Computed values

Q: What does DFT (r2SCAN) give for Sc3C2Sb (space group P6_3/mmc)?
A: The spectral position of the reflectivity minimum is 690 nm and the reflectance at the dip is 41 %.

Task: estimate the DFT (r2SCAN) result for SrZnGe2 (space group Cmcm).
Answer: spectral position of the reflectivity minimum 440 nm and reflectance at the dip 43 %

Q: What does DFT (r2SCAN) give for Y2MgZn4Al3 (space group P-4m2)?
A: The spectral position of the reflectivity minimum is 460 nm and the reflectance at the dip is 52 %.

Q: What does DFT (r2SCAN) give for MgAg4Zn4 (space group I4/mmm)?
A: The spectral position of the reflectivity minimum is 470 nm and the reflectance at the dip is 70 %.

Task: estimate the DFT (r2SCAN) result for Ca2Pd3ZnSn4 (space group P-4m2).
Answer: spectral position of the reflectivity minimum 460 nm and reflectance at the dip 36 %

Q: What does r²SCAN+U give for La4Ni3O10 (space group Cmce)?
A: The spectral position of the reflectivity minimum is 610 nm and the reflectance at the dip is 10 %.

Q: What does DFT (r2SCAN) give for MoMnPt2 (space group P4/mmm)?
A: The spectral position of the reflectivity minimum is 580 nm and the reflectance at the dip is 60 %.

Task: estimate the DFT (r2SCAN) result for TiNbSn4 (space group I4/mcm).
Answer: spectral position of the reflectivity minimum 400 nm and reflectance at the dip 47 %

Q: What does DFT (r2SCAN) give for LaIr2SnP (space group P4/nmm)?
A: The spectral position of the reflectivity minimum is 650 nm and the reflectance at the dip is 46 %.

Task: estimate the DFT (r2SCAN) result for Ca3Zn3Ga2 (space group Cmcm).
Answer: spectral position of the reflectivity minimum 410 nm and reflectance at the dip 48 %

Q: What does DFT (r2SCAN) give for NbCuZn (space group I4mm)?
A: The spectral position of the reflectivity minimum is 600 nm and the reflectance at the dip is 38 %.

Task: estimate the DFT (r2SCAN) result for Y4InCBi (space group Cmcm).
Answer: spectral position of the reflectivity minimum 520 nm and reflectance at the dip 38 %

Q: What does DFT (r2SCAN) give for ScHfAl (space group P6_3/mmc)?
A: The spectral position of the reflectivity minimum is 430 nm and the reflectance at the dip is 42 %.

Q: What does DFT (r2SCAN) give for MgHfRh2 (space group Fm-3m)?
A: The spectral position of the reflectivity minimum is 550 nm and the reflectance at the dip is 27 %.

Task: estimate the DFT (r2SCAN) result for Y2MgCBi (space group P4/mmm).
Answer: spectral position of the reflectivity minimum 650 nm and reflectance at the dip 38 %

Task: estimate the DFT (r2SCAN) result for Sr2Au4Ge3Bi (space group P-4m2).
Answer: spectral position of the reflectivity minimum 580 nm and reflectance at the dip 44 %